First-principles data

Task: estimate the GGA-PBEsol result for SnPbCs2Br6 in P4/mmm, No. 123.
Answer: volume of the conventional unit cell (10 atoms) 411.1 Å³

Q: What does PBE+U give for TiZrBa2O6 in Fm-3m, No. 225?
A: The unit cell volume (40 atoms) is 566.5 Å³.

Q: What does r²SCAN give for CoMn2Ge in P4/nmm, No. 129?
A: The conventional cell volume is 101.9 Å³ and the number of atoms in the cell is 8.

Q: What does PBE+U give for V3CoNa2O10 in Pm, No. 6?
A: The cell volume V (16 atoms) is 217.4 Å³.

Q: What does r²SCAN+rVV10 give for C6H5IO in P2_1/c, No. 14?
A: The unit cell volume is 582.9 Å³ and the number of atoms in the cell is 52.

Q: What does SevenNet-0 (machine-learned potential) give for Sc4O3S3 in P2/m, No. 10?
A: The unit cell volume is 158.0 Å³ and the number of formula units Z is 1.

Q: What does GGA-PBEsol give for CaPdAlSi in Cmcm?
A: The unit cell volume is 303.5 Å³ and the number of atoms in the cell is 16.

Q: What does GGA-PBEsol give for SiGeO4 in F-43m (remark: doubtful: two programs disagree under PBEsol)?
A: The unit-cell volume (24 atoms) is 453.7 Å³.

Q: What does r²SCAN+D3(BJ) give for Ir2CuTa in Fm-3m?
A: The unit cell volume (Z = 4) is 229.1 Å³.

Q: What does GGA-PBEsol give for InCoFe in P3m1, No. 156?
A: The volume of the unit cell is 81.12 Å³ and the number of formula units Z is 2.

Q: What does vdW-DF-cx give for AlNaSiO4 in I-4, No. 82?
A: The volume of the conventional unit cell (Z = 2) is 188.2 Å³ and the volume per atom is 13.44 Å³.

Q: What does GGA-PBEsol give for AlZnAsO in Pca2_1, No. 29?
A: The cell volume V is 260.0 Å³, the number of atoms in the cell is 16 and the volume per atom is 16.25 Å³.